We ran sX-LDA on Zn4Cd6SeSTe8 [P1] ((001) plane strained biaxially by -1%) and found that its calculated smallest direct gap is 1.320 eV.

We ran DD-r2SCANH on KNaS [P63/mmc] and found that its calculated smallest direct gap is 4.418 eV.

We ran r2SCAN+D4 on gallium sesquioxide [Pnma] and found that its calculated smallest direct gap is 2.264 eV. In experiments on Ga2O3 (β, C2/m), the smallest direct gap is 4.9 eV (ARPES).

When ScZrTaO6 [P-31c] (in the unit cell of ScTiTaO6) is calculated with DFT-r2SCAN, the calculated smallest direct gap is 4.276 eV.